DFT results

compound & symmetry & case & theory & remark & result \\
\hline
RhSnS (rhodium tin sulfide) & P2_1/c & holes & HSE06+SOC & - & Seebeck coefficient (1e+18 cm⁻³ doping, 300 K) 489 uV/K; Seebeck coefficient (1e+19 cm⁻³ doping, 300 K) 295 uV/K; Seebeck coefficient (1e+20 cm⁻³ doping, 300 K) 131 uV/K; Seebeck coefficient (1e+21 cm⁻³ doping, 300 K) 39 uV/K \\
C26H26S2 & P-1 & P = 3 GPa & LDA & doubtful & electron effective mass 2.19 m₀ \\
Y4Ge (yttrium germanide) & P2_1/c & - & r²SCAN & - & ρ_calc 4.77 g/cm3; energy relative to the most stable decomposition products 50 meV per atom; cohesive energy per atom 4.52 eV per atom; N(EF) 0.55 per eV per atom \\
Ni7InAs2 (nickel indium arsenide) & I4/mmm & - & r²SCAN & - & interband imaginary permittivity ε″ at 3 eV 9.6; interband imaginary permittivity ε″ at 5 eV 5.7 \\
Yb on InAlP2(110) & - & - & r2SCAN with HSE06 band edges & this method failed a lab check: a barrier's change between two contacts on one III–V crystal; this method failed a lab check: a barrier's change between two nitrides or other such compounds on Si or Ge & Schottky barrier to the conduction band 0.88 eV; Schottky barrier to the valence band 1.36 eV \\
Al2SiSe & I-42d & - & HSE06+SOC & - & intrinsic a-axis conductivity normalised by the relaxation time τ at 900 K 0.00024 ×10¹⁸ per Ω m s; intrinsic c-axis conductivity per unit relaxation time (σc/τ) at T = 900 K 0.00022 ×10¹⁸ per Ω m s \\
C30H26N12S2 & P-1 & - & r²SCAN & - & r2SCAN band gap before spin-orbit correction 0.53 eV \\
Rh2ZrIn & I4/mmm & - & r²SCAN & - & R at λ = 450 nm 48 %; R at λ = 550 nm 48 %; R at λ = 633 nm 47 %; R at λ = 650 nm 47 % \\
LaLuCo2Si2 (lanthanum lutetium cobalt silicide) & Imma & under uniaxial strain of +1.2% in the [100] direction & PBEsol & - & V/N 18 Å³ per atom \\
Ba3ThSe5S2 & Imm2 & Br on S's site & HSE06 & - & (+1/-1) CTL above the VBM 1.01 eV; (+1/-1) CTL below the CBM 1.47 eV \\
BeZn2HgTe4 (beryllium zinc mercury telluride) & P-42m & - & TM & - & V/N 28 Å³ per atom \\
Tl2Se & P-3m1 & - & r2SCAN+rVV10 & - & Tl 6s partial density of states at the Fermi level per eV per Tl atom 0.007; Tl 6p partial density of states at the Fermi level per eV per Tl atom 0.032; Se 4p partial density of states at the Fermi level per eV per Se atom 0.011 \\
HgC12N6H8Br2 & P-1 & - & r2SCAN+rVV10 & - & elastic tensor component C24 1.9 GPa; elastic tensor component C25 -0.4 GPa; elastic tensor component C26 -0.4 GPa; elastic tensor component C34 2.0 GPa; elastic tensor component C35 -0.5 GPa; elastic tensor component C36 -1.9 GPa \\
Ca2Ta2O7 & Imma & - & HSE06 & - & computed band gap 4.9 eV \\
BaCdAsH & P4/nmm & at the lattice parameters of BaMgAsH & r²SCAN & - & lowest zone-centre optic mode frequency (negative when imaginary) 61.13 cm⁻¹ \\
monoclinic Ni4B3 & - & - & r²SCAN & - & rms displacement of Ni along the a axis at 298 K 0.065 Å; √⟨u_b²⟩ of Ni at 298 K 0.063 Å; rms thermal displacement of Ni atoms parallel to c at 298 K 0.072 Å; rms displacement of B along the a axis at 298 K 0.068 Å; √⟨u_b²⟩ of B at 298 K 0.076 Å; rms thermal displacement of B atoms parallel to c at 298 K 0.074 Å \\
AlSiCN & Pca2_1 & - & HSE06 & - & V/N 10 Å³ per atom \\
RhPtB (rhodium platinum boride) & Pmn2_1 & - & r²SCAN & - & Rh 4d partial density of states at the Fermi level per eV per Rh atom 0.55; Pt 5d partial density of states at the Fermi level per eV per Pt atom 0.30; B 2p partial density of states at the Fermi level per eV per B atom 0.067 \\
orthorhombic silicon disulfide & - & under uniaxial strain of -3% in the [100] direction & HSE06+D3 & - & computed minimum direct band gap 4.528 eV \\
Ca2Zn2Sn intermetallic & Cmmm & 119Sn Mössbauer spectrum & r²SCAN & - & tin isomer shift referenced to SnO2 or CaSnO3 1.97 mm/s; quadrupole splitting ΔEQ of Sn 1.65 mm/s; principal component of the electric field gradient at the tin site -18.0 ×10²¹ V/m²; electric field gradient asymmetry η at the tin nucleus 0.81 \\
Rb2NpBr2Cl4 & I4/mmm & - & r2SCAN+U & - & energy above the convex hull 7 meV per atom; ρ_calc 3.90 g/cm3 \\
Zr2MoAl3 intermetallic & R-3m & - & r²SCAN & - & magnitude of CQ(Mo) 3.23 MHz; maximum molybdenum nuclear quadrupole resonance (NQR) frequency 0.970 MHz; principal component of the electric field gradient at the aluminum site -3.12 ×10²¹ V/m²; electric field gradient asymmetry η at the aluminum nucleus 0.01; magnitude of CQ(Al) 11.1 MHz; maximum aluminum nuclear quadrupole resonance (NQR) frequency 3.32 MHz \\
WRu3CoSi5 (tungsten ruthenium cobalt silicide) & P4mm & ε_biax = +1.2% in the (001) plane & HSE12s & - & computed band gap 0.0 eV \\
Ge2Nb2O7 & P2_1 & - & r²SCAN & - & spontaneous electric polarisation (Ps) 34.6 μC/cm2; switching energy barrier ΔE (upper limit) 59.7 meV per atom; polar well depth ΔE per atom (upper bound) -3.8 meV per atom; upper limit of the intrinsic coercive field 137 MV/cm; total-energy difference E(nonpolar reference) − E(polar) 11.8 meV per atom \\
Sr2Ca intermetallic & I4/mmm & - & r²SCAN & - & mean Bader atomic volume of strontium 45.1 Å³; mean Bader atomic volume of calcium 66.1 Å³ \\
La2YP2 (lanthanum yttrium phosphide) & P4/mbm & - & r2SCAN+rVV10 & - & magnetization 0.043 T; electron spin polarisation at εF 25 % \\
Na2B2O4(OH)4·6H2O & P-1 & holes & r2SCAN+SOC & The holes are so heavy that they may hop rather than move in bands, which the calculation assumes & Seebeck coefficient (1e+18 cm⁻³ doping, 300 K) 756 uV/K; Seebeck coefficient (1e+19 cm⁻³ doping, 300 K) 558 uV/K; Seebeck coefficient (1e+20 cm⁻³ doping, 300 K) 359 uV/K; Seebeck coefficient (1e+21 cm⁻³ doping, 300 K) 154 uV/K \\
Y2PtAuGa4 intermetallic & Amm2 & - & r²SCAN & - & mean atoms-in-molecules (AIM) charge on Y 1.69 e; mean atoms-in-molecules (AIM) charge on Pt -1.64 e; mean atoms-in-molecules (AIM) charge on Au -1.46 e; mean atoms-in-molecules (AIM) charge on Ga -0.07 e \\
Ba4InO & Cmcm & - & r2SCAN+rVV10 & - & In local moment -0.06 μ_B \\
Sr2Ag4ZnIn3 & P-4m2 & - & r²SCAN & - & colour parameter L* 90; CIELAB a* -3; CIELAB b* 7; chroma C* 7 \\
Sc4GaGeC2 & P-6m2 & - & r²SCAN & - & shear elastic modulus 69.8 GPa; modulus of elasticity in tension 170 GPa; Poisson ratio 0.22; ρ_calc 4.24 g/cm3; hydrostatic bulk modulus 101 GPa; Ranganathan–Ostoja-Starzewski anisotropy index 0.15 \\
Y3Zr3RuBi2 intermetallic & P-62m & - & r2SCAN+rVV10 & - & V/N 25 Å³ per atom \\